Computed values

Task: estimate the r²SCAN with HSE06 band edges result for the point defect O_i in Mo2O9Zn3 in P21/m, No. 11.
Answer: ε(−1/0) − Ev 2.08 eV, Ec − ε(−1/0) 2.42 eV, ε(−2/−1) − Ev 2.25 eV and Ec − ε(−2/−1) 2.24 eV

Task: estimate the r²SCAN with HSE06 band edges result for the point defect Na_Ca in antifluorite Ca2Ge (remark: further charges may be stable).
Answer: ε(−1/0) − Ev 0.37 eV and Ec − ε(−1/0) 0.66 eV

Q: What does r²SCAN with HSE06 band edges give for the point defect C_O in Al2BaO14P4 in P-1, No. 2 (Wyckoff site 2i, x = 0.23, y = 0.64, z = 0.98)?
A: The ε(+1/+2) − Ev is 1.64 eV, the Ec − ε(+1/+2) is 5.84 eV, the ε(0/+1) − Ev is 3.64 eV, the Ec − ε(0/+1) is 3.83 eV, the ε(−1/0) − Ev is 3.85 eV and the Ec − ε(−1/0) is 3.62 eV.

Q: What does HSE06 hybrid DFT give for the point defect O_i in O3U in Pm-3m, No. 221 (remark: The perfect crystal gains by a distortion that a defect or a carrier set off in another calculation, so it is probably unstable at 0 K, and these numbers are for the undistorted form)?
A: The ε(+1/+2) − Ev is 0.63 eV, the Ec − ε(+1/+2) is 2.61 eV, the ε(0/+1) − Ev is 1.24 eV, the Ec − ε(0/+1) is 2.00 eV, the ε(−2/0) − Ev is 3.03 eV and the Ec − ε(−2/0) is 0.21 eV.